Calculated properties

Cu<sub>5</sub>Sn<sub>2</sub> (Cmcm) was studied in DFT-PBEsol, where its compression modulus equals 115 GPa.
Within DFT-HSE06, chromium replacing manganese (Cr<sub>Mn</sub>) in MnPtNi<sub>2</sub>N (P4/mmm) (1 in every 8 substituted) is found to have a maximum local spin moment of 3.617 Bohr magnetons.
Ba3LaSn2O9 (P-3m1) was studied in DFT-r2SCAN, where its average Ba Bader charge equals 1.60 e, its average La Bader charge equals 2.08 e, its average Sn Bader charge equals 2.55 e and its average O Bader charge equals -1.33 e.
Within HSE06 with spin-orbit coupling where it matters, at 300 K, pyrite-type ruthenium disulfide (Pa-3) is found to have a density of states effective mass of holes calculated with the HSE06 hybrid functional of 9.21 m_0.
Within HSEsol, MgCd<sub>3</sub>S<sub>4</sub> (P3m1) is found to have a volume per atom of 24.0 Å3/atom.
The (11-20) surface of CoNiCu3 (R3m) (5.0 Å film) was studied in AM05, where its magnetization M equals 0.41 μB per atom.
Within DFT-r2SCAN, Ca<sub>5</sub>Au<sub>2</sub>Ga (I4/mcm) is found to have an interband part of Im ε(ω) at a photon energy of 0.5 eV of 75, an interband part of Im ε(ω) at a photon energy of 0.75 eV of 41, an interband part of Im ε(ω) at a photon energy of 1 eV of 30, an interband part of Im ε(ω) at a photon energy of 1.25 eV of 26, an interband part of Im ε(ω) at a photon energy of 1.5 eV of 19 and an interband part of Im ε(ω) at a photon energy of 2 eV of 11.
Within r²SCAN+SOC, a neutral chlorine-on-zirconium antisite defect (Cl<sub>Zr</sub>) in a sheet of zirconium monochloride (simulation box of 36 atoms) is found to have a density of states N(E) averaged over approximately E<sub>F</sub> ± 0.4 eV of 0.444 states/eV per atom.
Zr<sub>3</sub>Pt<sub>4</sub>Si<sub>4</sub> (Immm) was studied in DFT-r2SCAN (remark: metallic, and in good metals electrons carry most of the heat), where its Pugh's ratio B/G equals 2.03, its longitudinal sound velocity equals 5.51 km s⁻¹, its speed of sound (transverse waves) equals 3.00 km s⁻¹, its average acoustic velocity equals 3.35 km s⁻¹, its Debye temperature T<sub>D</sub> equals 394 K and its minimum lattice thermal conductivity equals 1.0 W m-1 K-1.
CrCmS<sub>3</sub> (Pnma) was studied in DFT-r2SCAN, where its EFG V<sub>zz</sub> (Cr) equals -2.13 ×10²¹ V/m², its EFG asymmetry parameter η at the Cr site equals 0.64, its absolute value of eQV_zz/h at the chromium nucleus equals 7.73 MHz and its highest Cr NQR frequency equals 4.12 MHz.
NaCaMgAlS<sub>4</sub> (Pc) was studied in DFT-r2SCAN, where its electronic dielectric constant equals 3.71, its lowest Γ-point optical vibrational wavenumber equals 74 1/cm, its maximum zone-center phonon frequency with LO-TO splitting equals 495 1/cm and its average frequency ω<sub>avg</sub> of the polar lattice vibrations equals 208 1/cm.
Hf2ON2 (P21/m) was studied in r²SCAN+SOC, where its spin splitting of the valence band equals 0.00 meV, its linear spin-splitting coefficient for holes equals 0.00 eV Å, its conduction band spin-splitting energy equals 0.00 meV and its spin-splitting parameter α of the conduction band equals 0.00 eV Å.
Holes in the valence band of spinel zinc rhodium oxide was studied in HSE06+SOC, where its S at carrier concentration 1e+18 cm⁻³ and T = 900 K equals 883 μV/K, its S at carrier concentration 1e+19 cm⁻³ and T = 900 K equals 685 μV/K, its S at carrier concentration 1e+20 cm⁻³ and T = 900 K equals 487 μV/K and its S at carrier concentration 1e+21 cm⁻³ and T = 900 K equals 289 μV/K.
Within r²SCAN+rVV10, FrPbAs (R3m) is found to have a mean atoms-in-molecules (AIM) basin volume for Fr of 43.2 Å^3, a mean atoms-in-molecules (AIM) basin volume for Pb of 37.2 Å^3 and a mean atoms-in-molecules (AIM) basin volume for As of 33.9 Å^3.
Within CHGNet 0.3.0 (machine-learned potential), LiRuF<sub>6</sub> (P312) (+2% isotropic strain within the (11-20) plane) is found to have a min. optical phonon freq. at Γ (imag. as negative) of 76.86 1/cm.
Within DFT-r2SCAN, La<sub>4</sub>Pd<sub>12</sub>As (Im-3m) is found to have a L* of 72, an a* of 2, a b* (CIELAB color) of -3 and a C* of 4.